K1 P1 Zn1 (space group P6_3/mmc, #194)
functional: PBEsol+D3
unit-cell volume (6 atoms): 139.9 Å³